{"formula": "orthorhombic EuMgH4", "sg": "Cmc2_1", "xc": "DFT (r2SCAN)", "first-neighbor distance r(Mg–H) [Å]": 1.87, "first-neighbor distance r(Eu–H) [Å]": 2.36}
{"formula": "orthorhombic Fe2CoRhP2", "sg": "Pmc2_1", "xc": "DFT (r2SCAN)", "first-neighbor distance r(Fe–P) [Å]": 2.15, "first-neighbor distance r(Co–P) [Å]": 2.19, "first-neighbor distance r(Rh–P) [Å]": 2.32}
{"formula": "tetragonal MnPd5S", "sg": "P4/mmm", "xc": "DFT (r2SCAN)", "first-neighbor distance r(Pd–S) [Å]": 2.45, "first-neighbor distance r(Mn–Pd) [Å]": 2.78, "nearest-neighbour spacing d(Pd–Pd) [Å]": 2.78}
{"formula": "orthorhombic Zr3RhN", "sg": "Cmcm", "xc": "DFT (r2SCAN)", "first-neighbor distance r(Zr–N) [Å]": 2.28, "first-neighbor distance r(Zr–Rh) [Å]": 2.73}
{"formula": "tetragonal Fe2Ni9Sb", "sg": "P4/mmm", "xc": "DFT (r2SCAN)", "first-neighbor distance r(Fe–Ni) [Å]": 2.47, "nearest-neighbour spacing d(Ni–Ni) [Å]": 2.47, "first-neighbor distance r(Ni–Sb) [Å]": 2.54}
{"formula": "TaCo3B2", "sg": "Imma", "xc": "DFT (r2SCAN)", "nearest-neighbour spacing d(B–B) [Å]": 2.00, "first-neighbor distance r(Co–B) [Å]": 2.00, "first-neighbor distance r(Ta–B) [Å]": 2.50}
{"formula": "tetragonal BaSn2BrF5", "sg": "P4/nmm", "xc": "DFT (r2SCAN)", "first-neighbor distance r(Sn–F) [Å]": 2.18, "first-neighbor distance r(Ba–F) [Å]": 2.76, "first-neighbor distance r(Sn–Br) [Å]": 3.38}
{"formula": "Sr2BiPoO6", "sg": "P21/c", "xc": "DFT (r2SCAN)", "first-neighbor distance r(Po–O) [Å]": 2.19, "first-neighbor distance r(Bi–O) [Å]": 2.27, "first-neighbor distance r(Sr–O) [Å]": 2.51}
{"formula": "hexagonal MgCo6As4", "sg": "P-6m2", "xc": "DFT (r2SCAN)", "first-neighbor distance r(Co–As) [Å]": 2.28, "first-neighbor distance r(Mg–As) [Å]": 2.78}
{"formula": "monoclinic Cu6Se2S", "sg": "C2/m", "xc": "DFT (r2SCAN)", "first-neighbor distance r(Cu–S) [Å]": 2.21, "first-neighbor distance r(Cu–Se) [Å]": 2.33}
{"formula": "monoclinic Hf3Zr2TaN6", "sg": "C2/m", "xc": "DFT (r2SCAN)", "first-neighbor distance r(Hf–N) [Å]": 2.22, "first-neighbor distance r(Ta–N) [Å]": 2.28, "first-neighbor distance r(Zr–N) [Å]": 2.29}
{"formula": "AuVO4", "sg": "Cc", "xc": "r2SCAN+rVV10", "first-neighbor distance r(V–O) [Å]": 1.70, "first-neighbor distance r(Au–O) [Å]": 1.97}
{"formula": "monoclinic Ti8Nb2Ir", "sg": "C2/m", "xc": "DFT (r2SCAN)", "first-neighbor distance r(Ti–Ir) [Å]": 2.58, "nearest-neighbour spacing d(Ti–Ti) [Å]": 2.65, "first-neighbor distance r(Ti–Nb) [Å]": 2.79}
{"formula": "rhombohedral Li4MgRh3O8", "sg": "R-3m", "xc": "DFT (r2SCAN)", "first-neighbor distance r(Rh–O) [Å]": 2.04, "first-neighbor distance r(Mg–O) [Å]": 2.07, "first-neighbor distance r(Li–O) [Å]": 2.13}
{"formula": "rhombohedral Th4P3S", "sg": "R-3m", "xc": "DFT (r2SCAN)", "first-neighbor distance r(Th–P) [Å]": 2.89, "first-neighbor distance r(Th–S) [Å]": 2.92}
{"formula": "cubic Rb4MgCd3Cl12", "sg": "Im-3m", "xc": "r2SCAN+rVV10", "first-neighbor distance r(Mg–Cl) [Å]": 2.50, "first-neighbor distance r(Cd–Cl) [Å]": 2.56, "first-neighbor distance r(Rb–Cl) [Å]": 3.63}
{"formula": "tetragonal La2NiRh3Ga4", "sg": "P-4m2", "xc": "DFT (r2SCAN)", "first-neighbor distance r(Ni–Ga) [Å]": 2.45, "first-neighbor distance r(Rh–Ga) [Å]": 2.45, "first-neighbor distance r(La–Ga) [Å]": 3.27}
{"formula": "orthorhombic Mg2Au3Al5", "sg": "Cmc2_1", "xc": "DFT (r2SCAN)", "first-neighbor distance r(Au–Al) [Å]": 2.54, "first-neighbor distance r(Mg–Au) [Å]": 2.72}
{"formula": "monoclinic Na8AuHg2", "sg": "C2/m", "xc": "DFT (r2SCAN)", "first-neighbor distance r(Na–Au) [Å]": 2.97, "first-neighbor distance r(Na–Hg) [Å]": 3.11}
{"formula": "SrPdAl2", "sg": "Cmcm", "xc": "DFT (r2SCAN)", "first-neighbor distance r(Pd–Al) [Å]": 2.55, "first-neighbor distance r(Sr–Pd) [Å]": 3.07}
{"formula": "rhombohedral NiHf3S6", "sg": "R-3", "xc": "DFT (r2SCAN)", "first-neighbor distance r(Ni–S) [Å]": 2.45, "first-neighbor distance r(Hf–S) [Å]": 2.53}
{"formula": "trigonal Mo3CrGa2C2", "sg": "P3m1", "xc": "DFT (r2SCAN)", "first-neighbor distance r(Cr–C) [Å]": 2.01, "first-neighbor distance r(Mo–C) [Å]": 2.11, "first-neighbor distance r(Cr–Ga) [Å]": 2.73, "first-neighbor distance r(Mo–Ga) [Å]": 2.73}
{"formula": "tetragonal Sn5TeSe4", "sg": "I4", "xc": "r2SCAN+rVV10", "first-neighbor distance r(Sn–Se) [Å]": 2.82, "first-neighbor distance r(Sn–Te) [Å]": 3.00}
{"formula": "hexagonal CaLaAu2Sb2", "sg": "P6_3/mmc", "xc": "r2SCAN+rVV10", "first-neighbor distance r(Au–Sb) [Å]": 2.73, "first-neighbor distance r(La–Au) [Å]": 3.17, "first-neighbor distance r(Ca–Sb) [Å]": 3.28}